When Ga2Ni4TiY (space group P-6m2) is calculated with SOGGA, the unit cell volume is 113.5 Å³ and the number of atoms in the cell is 8.